{"compound": "β-silicon nitride", "system": "pair made of a vacancy on the Si sublattice and a P-for-Si substitution", "method": "HSE06", "remark": "P_Si–v_Si(-5) may not be converged; P_Si–v_Si can rearrange into a lower defect; some electrons of P_Si(-3) may be the host's own; v_Si(-4) may not be converged; v_Si can rearrange into a lower defect", "binding energy (positive if they attract) (Fermi level at the conduction band's bottom) [eV]": -2.03}
{"compound": "InGaZnO₄ (IGZO)", "space_group": "P2/m", "system": "pair made of a Li-for-Zn substitution and a Li-for-Zn substitution, ordered alloy", "method": "HSE06", "remark": "the host may rearrange around Li_Zn–Li_Zn(+1); a lower state of Li_Zn–Li_Zn(+1) may be missing", "binding energy (positive if they attract) (Fermi level at the valence band's top) [eV]": 0.33}
{"compound": "wurtzite zinc oxide", "system": "pair made of a vacancy on the Zn sublattice and a Mg-for-Zn substitution", "method": "PBE0", "binding energy (positive if they attract) (Mg_Zn(0) + v_Zn(+1) → Mg_Zn–v_Zn(+1)) [eV]": 0.00, "binding energy (positive if they attract) (Mg_Zn(0) + v_Zn(0) → Mg_Zn–v_Zn(0)) [eV]": -0.01, "binding energy (positive if they attract) (Mg_Zn(0) + v_Zn(-1) → Mg_Zn–v_Zn(-1)) [eV]": -0.01, "binding energy (positive if they attract) (Mg_Zn(0) + v_Zn(-2) → Mg_Zn–v_Zn(-2)) [eV]": 0.00}
{"compound": "zinc-blende SiGe", "space_group": "F-43m", "system": "pair made of a P-for-Si substitution and an As-for-Si substitution, ordered alloy", "method": "r2SCAN", "remark": "As_Si–P_Si can rearrange into a lower defect; P_Si(+1) can rearrange into a lower defect", "binding energy (positive if they attract) (As_Si(+1) + P_Si(+1) → As_Si–P_Si(+2)) [eV]": -0.27}
{"compound": "4H-SiC", "space_group": "P63mc", "system": "Be on Si's site next to Cl on C's site", "method": "r2SCAN", "binding energy (positive if they attract) (Be_Si(-2) + Cl_C(+3) → Be_Si–Cl_C(+1)) [eV]": 4.47, "binding energy (positive if they attract) (Be_Si(-2) + Cl_C(+2) → Be_Si–Cl_C(0)) [eV]": 3.68, "binding energy (positive if they attract) (Be_Si(-2) + Cl_C(+1) → Be_Si–Cl_C(-1)) [eV]": 3.02}
{"compound": "2H-aluminum nitride", "system": "pair made of a N interstitial and a Sc-for-Al substitution", "method": "r2SCAN", "binding energy (positive if they attract) (Sc_Al(0) + N_i(+2) → Sc_Al–N_i(+2)) [eV]": 0.14, "binding energy (positive if they attract) (Sc_Al(0) + N_i(+1) → Sc_Al–N_i(+1)) [eV]": 0.11, "binding energy (positive if they attract) (Sc_Al(0) + N_i(0) → Sc_Al–N_i(0)) [eV]": 0.61, "binding energy (positive if they attract) (Sc_Al(0) + N_i(-1) → Sc_Al–N_i(-1)) [eV]": 0.68, "binding energy (positive if they attract) (Sc_Al(0) + N_i(-3) → Sc_Al–N_i(-3)) [eV]": 0.89}
{"compound": "alpha-gallium nitride", "system": "pair made of a Zn-for-Ga substitution and a B-for-Ga substitution", "method": "HSE06", "binding energy (positive if they attract) (Fermi level at the valence band's top) [eV]": 0.27, "binding energy (positive if they attract) (Fermi level at mid-gap) [eV]": 0.11, "binding energy (positive if they attract) (Fermi level at the conduction band's bottom) [eV]": 0.11, "binding energy (positive if they attract) (between neutral defects) [eV]": 0.32}
{"compound": "alpha-quartz SiO2", "space_group": "P3221", "system": "Ga on Si's site next to S on O's site", "method": "HSE06", "binding energy (positive if they attract) (Fermi level at mid-gap) [eV]": 0.72, "binding energy (positive if they attract) (Fermi level at the conduction band's bottom) [eV]": 0.72, "binding energy (positive if they attract) (between neutral defects) [eV]": 2.20}
{"compound": "molybdenite (molybdenum disulphide)", "space_group": "P6₃/mmc", "system": "pair made of a vacancy on the Mo sublattice and a Cl-for-S substitution", "method": "HSE06", "binding energy (positive if they attract) (Cl_S(+1) + v_Mo(-1) → Cl_S–v_Mo(0)) [eV]": 1.72, "binding energy (positive if they attract) (Cl_S(+1) + v_Mo(-2) → Cl_S–v_Mo(-1)) [eV]": 2.17, "binding energy (positive if they attract) (Cl_S(0) + v_Mo(-2) → Cl_S–v_Mo(-2)) [eV]": 2.14}
{"compound": "rutile tin dioxide", "space_group": "P4₂/mnm", "system": "pair made of a vacancy on the O sublattice and a N-for-O substitution", "method": "PBE0", "remark": "N_O–v_O(+6) may not be converged; the host may rearrange around N_O–v_O(+6); N_O(+4) may not be converged; the host may rearrange around N_O(+4)", "binding energy (positive if they attract) (N_O(+4) + v_O(+2) → N_O–v_O(+6)) [eV]": -1.95}
{"compound": "theta-aluminum oxide", "system": "pair made of a vacancy on the Al sublattice and a N-for-O substitution", "method": "HSE06", "remark": "N_O–v_Al can rearrange into a lower defect", "binding energy (positive if they attract) (between neutral defects) [eV]": 3.31}
{"compound": "HfO₂ (hafnia)", "space_group": "Pca2₁", "system": "pair made of a Sc-for-Hf substitution and a La-for-Hf substitution", "method": "PBE0", "remark": "the host may rearrange around La_Hf–Sc_Hf(0)", "binding energy (positive if they attract) (La_Hf(0) + Sc_Hf(0) → La_Hf–Sc_Hf(0)) [eV]": 1.07}
{"compound": "monoclinic zirconium dioxide", "space_group": "P2₁/c", "system": "pair made of a La-for-Zr substitution and a C-for-O substitution", "method": "HSE06", "remark": "the host may rearrange around C_O–La_Zr(+5); C_O–La_Zr(+5) may not be converged; C_O(+6) may not be converged", "binding energy (positive if they attract) (C_O(+6) + La_Zr(-1) → C_O–La_Zr(+5)) [eV]": 1.64}
{"compound": "HfZrO₄ (HZO)", "space_group": "Pc", "system": "pair made of an Y-for-Zr substitution and an Al-for-Zr substitution, ordered alloy", "method": "HSE06", "remark": "the host may rearrange around Al_Zr–Y_Zr(+1); the host may rearrange around Al_Zr(+1)", "binding energy (positive if they attract) (Al_Zr(+1) + Y_Zr(0) → Al_Zr–Y_Zr(+1)) [eV]": 1.27}
{"compound": "rutile germania", "space_group": "P4₂/mnm", "system": "pair made of a F-for-O substitution and an As-for-Ge substitution", "method": "HSE06", "binding energy (positive if they attract) (Fermi level at the valence band's top) [eV]": -0.55, "binding energy (positive if they attract) (Fermi level at mid-gap) [eV]": -0.55, "binding energy (positive if they attract) (Fermi level at the conduction band's bottom) [eV]": 1.25, "binding energy (positive if they attract) (between neutral defects) [eV]": 1.51}
{"compound": "diamond cubic silicon", "system": "pair made of interstitial C and Al at a substitutional site", "method": "HSE06", "remark": "Al_Si–C_i(+1) can rearrange into a lower defect; Al_Si–C_i can rearrange into a lower defect", "binding energy (positive if they attract) (Al_Si(-1) + C_i(+1) + h⁺ → Al_Si–C_i(+1)) [eV]": 1.36}